Simulation summary

- hexagonal Ti$_{2}$Zr$_{2}$C$_{3}$As (P6$_{3}$/mmc, no. 194): DFT-r2SCAN cell volume V 211.7 Å³, number of formula units Z 2, volume per atom 13.23 Å³
- IrSn2 (Fm-3m): DFT-r2SCAN unit cell volume 258.3 Å³, number of formula units Z 4, volume per atom 21.52 Å³
- cubic BiZrSrNaO$_{6}$ (F$\bar{4}$3m, no. 216): DFT-PBEsol conventional cell volume 562.4 Å³, number of atoms in the cell 40
- Cs2LuScSe4 (R-3m): DFT-PBEsol unit cell volume (hexagonal axes, 24 atoms) 697.1 Å³
- monoclinic Fe$_{2}$K$_{4}$Cs$_{2}$O$_{5}$ (C2/m, no. 12): DFT-PBE conventional cell volume 569.7 Å³, number of atoms in the cell 26
- HfTiGe (P-62m): DFT-PBEsol cell volume V 155.5 Å³, number of formula units Z 3
- PdAl4Si (P4/mmm): DFT-HSE06 volume of the unit cell (6 atoms) 104.2 Å³, volume per atom 17.36 Å³
- cubic AlFeReTi (F$\bar{4}$3m, no. 216): DFT-r2SCAN unit-cell volume (16 atoms) 223.7 Å³
- hexagonal CuBa$_{2}$Se$_{3}$ (P$\bar{6}$, no. 174): PET-OMat-S (machine-learned potential) volume of the unit cell 242.9 Å³, number of atoms in the cell 6
- tetragonal InBe$_{2}$LiSe$_{4}$ (I$\bar{4}$, no. 82): DFT-HSE06 unit cell volume (16 atoms) 334.9 Å³
- trigonal Pr$_{4}$Ba$_{3}$P$_{5}$ (P$\bar{3}$m1, no. 164): r²SCAN+rVV10 unit-cell volume 405.0 Å³, number of atoms in the cell 12, volume per atom 33.75 Å³
- trigonal GaSi$_{3}$Se (P$\bar{3}$m1, no. 164): r²SCAN+rVV10 unit-cell volume 438.6 Å³, number of formula units Z 4
- trigonal BeCdSSe (P3m1, no. 156): PET-MAD-S 1.6+D3(BJ) (machine-learned potential) unit cell volume 82.49 Å³, number of formula units Z 1
- orthorhombic NbTaN$_{2}$ (Pmm2, no. 25): PET-OMat-S (machine-learned potential) conventional cell volume 44.14 Å³, number of formula units Z 1, volume per atom 11.03 Å³
- tetragonal Sc$_{2}$La$_{2}$Ge$_{2}$C (I4/mmm, no. 139): DFT-r2SCAN volume of the conventional unit cell 323.7 Å³, number of formula units Z 2
- triclinic C$_{2}$H$_{16}$N$_{2}$Na$_{4}$O$_{16}$P$_{4}$Zn (P$\bar{1}$, no. 2): r²SCAN+rVV10 volume of the conventional unit cell (45 atoms) 409.5 Å³
- tetragonal CaCs$_{2}$Cl$_{2}$I$_{2}$ (I4/mmm, no. 139): DFT-PBEsol unit cell volume (Z = 2) 551.6 Å³
- monoclinic AlIn$_{3}$As$_{4}$ (Pm, no. 6): r²SCAN+SOC unit cell volume (8 atoms) 215.5 Å³
- MnPtNi2 (Pmm2): SevenNet-0 (machine-learned potential) conventional cell volume 50.05 Å³, number of atoms in the cell 4, volume per atom 12.51 Å³
- Mg3ZnGe2O8 (R-3m): DFT-PBEsol unit-cell volume (hexagonal axes) 426.5 Å³, number of formula units Z 3
- monoclinic RhIrLa$_{6}$O$_{14}$ (C2/m, no. 12): MACE-MPA-0 (machine-learned potential) unit cell volume (Z = 2) 644.5 Å³, volume per atom 14.65 Å³
- YScInN3 (I4mm): DFT-PBEsol volume of the conventional unit cell 154.9 Å³, number of formula units Z 2, volume per atom 12.91 Å³
- triclinic Ga$_{2}$CaSr$_{2}$P$_{4}$ (P1, no. 1): DFT-PBEsol cell volume V 421.6 Å³, number of atoms in the cell 18, volume per atom 23.42 Å³
- rhombohedral AgIrLa$_{2}$ (R$\bar{3}$m, no. 166): r²SCAN+SOC unit-cell volume (hexagonal axes) 347.8 Å³, number of formula units Z 3
- monoclinic barium metaphosphate (Pc, no. 7): DFT-r2SCAN volume of the conventional unit cell (18 atoms) 271.1 Å³, volume per atom 15.06 Å³
- cubic Fe$_{4}$ZrMg (F$\bar{4}$3m, no. 216): DFT-PBEsol volume of the unit cell (24 atoms) 316.2 Å³
- tetragonal Al$_{4}$Ir$_{5}$Mo (P4/mmm, no. 123): DFT-PBEsol unit-cell volume (Z = 1) 135.9 Å³
- monoclinic PdSr$_{2}$Ge$_{2}$ (C2/m, no. 12): SevenNet-l3i5 (machine-learned potential) unit cell volume 532.5 Å³, number of formula units Z 4
- orthorhombic Cr$_{3}$Mo (Cmcm, no. 63): DFT (LDA) unit cell volume 191.4 Å³, number of atoms in the cell 16
- LaPtGeSi (P21/m): DFT-PBEsol (remark: doubtful: it relaxed to a cell whose proportions differ from the given one's by over 8%) unit-cell volume (Z = 2) 158.9 Å³
- trigonal Sn$_{3}$Se$_{4}$Te$_{2}$ (P3m1, no. 156): HSE06+D3(BJ) unit cell volume (9 atoms) 237.3 Å³, volume per atom 26.36 Å³
- monoclinic Na$_{2}$H$_{2}$SbI (Pm, no. 6): DFT-PBE conventional cell volume 143.5 Å³, number of formula units Z 1, volume per atom 23.92 Å³